DFT results

When cubic NiAl(110)/tetragonal AgGaTe2(110) is calculated with r2SCAN+rVV10 with HSE06 band edges (remark: this method failed a lab check: a barrier's change between two metals on one substrate), the electron injection barrier is 0.23 eV and the hole injection barrier is 0.83 eV.
When BeTe(110) covered by Nb is calculated with r2SCAN with HSE06 band edges (remark: this method failed a lab check: a barrier's change between two contacts on one III–V crystal; this method failed a lab check: a barrier's change between two nitrides or other such compounds on Si or Ge), the electron injection barrier is 1.27 eV and the hole injection barrier is 1.14 eV.
When Pnma SrNbO3(100) on Fd-3m MgAl2O4(110) is calculated with r2SCAN+rVV10 with HSE06 band edges (remark: this method failed a lab check: a barrier's change between two metals on one substrate), the electron injection barrier is 2.38 eV and the hole injection barrier is 4.89 eV.
We ran r2SCAN with HSE06 band edges on ZnO(0001) covered by YCo3 (remark: this method failed its lab check) and found that its electron injection barrier is -0.83 eV and its hole injection barrier is 3.33 eV.
When ZnTe(001) covered by Ba is calculated with r2SCAN with HSE06 band edges (remark: this method failed a lab check: a barrier's change between two contacts on one III–V crystal; this method failed a lab check: a barrier's change between two nitrides or other such compounds on Si or Ge), the electron injection barrier is 0.41 eV and the hole injection barrier is 1.55 eV.
We ran r2SCAN+rVV10 with HSE06 band edges on tetragonal Pt2Si(101)/cubic AlP(110) (remark: this method failed a lab check: a barrier's change between two metals on one substrate) and found that its electron injection barrier is 0.941 eV and its hole injection barrier is 1.32 eV.
We ran r2SCAN with hybrid band edges on a GaN channel with an a-Al0.7Ba0.3O0.82N0.35 dielectric (remark: a learned potential made the glass; this method failed a lab check: barrier for electrons) and found that its electron tunneling barrier is 1.46 eV.
When Cmcm ScSi(001) on Fm-3m KI(100) is calculated with r2SCAN+rVV10 with HSE06 band edges (remark: this method failed a lab check: a barrier's change between two metals on one substrate), the electron injection barrier is 1.25 eV and the hole injection barrier is 3.46 eV.
We ran r2SCAN+rVV10 with HSE06 band edges on tetragonal Ta2Ni(110)/rhombohedral NaHF2(01-12) (remark: this method failed a lab check: a barrier's change between two metals on one substrate) and found that its electron injection barrier is 1.60 eV and its hole injection barrier is 7.81 eV.
When Cmce Ga(001) on P42/nmc ZrO2(001), fit 3 is calculated with r2SCAN+rVV10 with HSE06 band edges (remark: this method failed a lab check: a barrier's change between two metals on one substrate), the electron injection barrier is 0.951 eV and the hole injection barrier is 4.74 eV.
When Td-MoTe2/monolayer WSSe (S side down) is calculated with r2SCAN+rVV10 with HSE06 band edges (remark: this method failed a lab check: a barrier's change between two contacts, against spectra), the electron injection barrier is 0.717 eV and the hole injection barrier is 1.213 eV.
When cubic Al(100)/hexagonal NaO(10-10) is calculated with r2SCAN+rVV10 with HSE06 band edges (remark: this method failed a lab check: a barrier's change between two metals on one substrate), the electron injection barrier is 1.32 eV and the hole injection barrier is 2.65 eV.
We ran r2SCAN+rVV10 with HSE06 band edges on C2/m CuAl(11-2) on I-42d CuInTe2(110) (remark: this method failed a lab check: a barrier's change between two metals on one substrate) and found that its electron injection barrier is 0.30 eV and its hole injection barrier is 0.53 eV.
We ran r2SCAN with HSE06 band edges on NiSi on BeTe(110) (remark: this method failed a lab check: a barrier's change between two contacts on one III–V crystal; this method failed a lab check: a barrier's change between two nitrides or other such compounds on Si or Ge) and found that its electron injection barrier is 1.87 eV and its hole injection barrier is 0.543 eV.
In the lab, Pb on GaN shows a Schottky barrier for electrons of 0.73 eV ((0001) face, laterally homogeneous, extrapolated to n=1, I/V). When GaN(000-1) covered by Pb is calculated with r2SCAN with HSE06 band edges (remark: this method failed its lab check), the electron injection barrier is 1.56 eV and the hole injection barrier is 1.60 eV.
When I4/mmm HfH2(101) on I-42d AgAlTe2(101), fit 2 is calculated with r2SCAN+rVV10 with HSE06 band edges (remark: this method failed a lab check: a barrier's change between two metals on one substrate), the electron injection barrier is 0.757 eV and the hole injection barrier is 1.21 eV.